Simulation summary

| Formula | Space group | Case | Theory | Remark | Result |
|---|---|---|---|---|---|
| Sc4Ni2PtCu | #166 | - | DFT-r2SCAN | - | Sc 3d partial density of states at the Fermi level per eV per Sc atom 0.49; Ni 3d partial density of states at the Fermi level per eV per Ni atom 0.44; Pt 5d partial density of states at the Fermi level per eV per Pt atom 0.13; Cu 3d partial density of states at the Fermi level per eV per Cu atom 0.079 |
| (10-10) DyCuPb surface | #186 | terminated by half a plane of Dy over CuPb | DFT-r2SCAN | - | isotropic part of the surface stress tensor (positive for tension) -0.2 N/m |
| weberite-type Gd3NbO7 | #63 | - | DFT-r2SCAN | the magnetic order is undecided | largest atom-resolved magnetic moment 6.87 μ_B; spontaneous magnetization 0.00 T; ferromagnetic stabilization energy relative to the lowest competing magnetic order -3 meV per magnetic atom |
| Mn2Al3 | #213 | double counting: fixed, bands: r2scan, kelvin: 600 | r²SCAN+DMFT at 600 K with a fixed double counting | - | relative DMFT spectral weight of the magnetic ions at the poorer gap edge (taken as 0 for no gap or a gap set by a wide band) 0.00 % |
| Mn3Pt | #59 | - | DFT-r2SCAN | - | net magnetic moment μ 0.00 μB per atom |
| CdNiGe2O6 | #15 | - | r²SCAN+U | - | shortest Ge–O distance 1.72 Å; shortest Ni–O distance 2.06 Å; shortest Cd–O distance 2.23 Å |
| Na3HfNbSi3O12 | #9 | - | DFT-HSE06 | without LO-TO splitting | maximum zone-center phonon frequency (no LO-TO splitting) 1149 1/cm |
| KBr·H2O | #51 | - | r²SCAN+rVV10 | - | 4p-projected electron count per Br site in the occupied bands 5.7; barycentre of the filled part of the Br 4p band referenced to the valence band edge Ev -0.36 eV |
| LiLuMnO3 | #63 | - | r²SCAN+U | - | magnitude of the Lu quadrupole coupling constant 3591 MHz; highest NQR transition frequency for Lu 700 MHz; principal EFG component Vzz at the Mn site -5.92 ×10²¹ V/m²; (Vxx − Vyy)/Vzz at the Mn site 0.18; magnitude of the Mn quadrupole coupling constant 47.2 MHz; highest NQR transition frequency for Mn 14.1 MHz |
| In(101) on ZrO2(101) (tetragonal zirconia structure) | - | - | r²SCAN+rVV10 | this method failed a lab check: a work of adhesion's change between two substrates | W_sep 0.53 J/m2; work of adhesion (lesser of the work of separation and twice the metal surface energy) 0.53 J/m2; Young–Dupré contact angle 89 deg |
| Y2FeC4 | #72 | - | DFT-r2SCAN | - | linear thermal expansion coefficient αa at 300 K 1.3 ppm/K; b-axis CTE at 300 K 12.7 ppm/K; coefficient of thermal expansion (CTE) in the c direction at 300 K 7.1 ppm/K |
| TiIrCu | #63 | - | DFT-r2SCAN | - | lowest zone-center optical phonon frequency (negative if imaginary) 18.73 1/cm |